compound & symmetry & system & expt. & functional & remark & top zone-centre optical mode [cm-1] \\
\hline
TiP2O6F2 & P-3m1 & - & - & r2SCAN+rVV10 & has imaginary modes; without LO-TO splitting & 1171 \\
AlGa3Se6 & P1 & - & - & B3LYP & without LO-TO splitting & 390 \\
Pt$_7$Ag & Fm-3m & constrained to the Pt$_7$Ni lattice & - & GGA-PBEsol & without LO-TO splitting & 238 \\
YLuCd$_2$P$_2$O$_2$ & P2/m & - & - & MACE-MPA-0+D3(BJ) (machine-learned potential) & without LO-TO splitting & 476 \\
BaGa$_2$Se$_2$Te$_2$ & Cccm & - & - & GGA-PBEsol & without LO-TO splitting & 258 \\
Y$_3$Ru$_2$Au & P4/mmm & - & - & PET-OMAD-S (machine-learned potential) & without LO-TO splitting & 212 \\
palladinite (palladium oxide) & - & - & highest zone-centre phonon 651 cm⁻¹ (B1g, highest of Raman-active modes only, Raman scattering) & r²SCAN & without LO-TO splitting & 606 \\
NbTaAl$_2$ & Cmmm & - & - & SevenNet-0 (machine-learned potential) & without LO-TO splitting & 342 \\
MgZnSi$_2$O$_6$ & C2/c & - & - & r²SCAN & without LO-TO splitting & 1068 \\
NiAu2 & I4/mmm & - & - & HSE & without LO-TO splitting & 203 \\
Ga$_2$TeSe & R-3m & - & - & BEEF-vdW & without LO-TO splitting & 151 \\
Ba2EuNbO6 & Fm-3m & - & - & r²SCAN & has imaginary modes; without LO-TO splitting & 799 \\
B$_4$PAs$_2$Sb & R3m & - & - & GGA-PBEsol & without LO-TO splitting & 781 \\
RbCaCO3F & P-6m2 & - & - & r²SCAN & without LO-TO splitting & 1476 \\
Gd$_2$Zn$_2$Cu & C2/m & - & - & PET-OMat-S (machine-learned potential) & without LO-TO splitting & 191 \\
V$_2$W$_2$O$_{11}$ & P-1 & - & - & r2SCAN+U & without LO-TO splitting & 1077 \\
Si$_3$C & P-3m1 & under uniaxial strain of +3% in the [11-20] direction, other dimensions fixed & - & GGA-PBEsol & without LO-TO splitting & 723 \\
NbNi$_2$ & I4/mmm & - & - & HSE & without LO-TO splitting & 256 \\
Li$_2$Ag$_2$TiS$_4$ & C222 & - & - & HSE & without LO-TO splitting & 435 \\
YPd$_2$Al & P6$_3$/mmc & under +3.38% shear between [11-20] and [1-100] & - & HSE & without LO-TO splitting & 294 \\
CaCu5-type LaCu$_5$ & - & - & - & r²SCAN & without LO-TO splitting & 241 \\
La$_3$ZnIn$_2$ & P4/mmm & (001)-plane biaxial strain: +2.25% & - & WC & without LO-TO splitting & 122 \\
MgNiZn & Imma & - & - & PET-OMat-S (machine-learned potential) & without LO-TO splitting & 314 \\
GaGeAsS & P3m1 & - & - & r2SCAN+rVV10 & without LO-TO splitting & 333 \\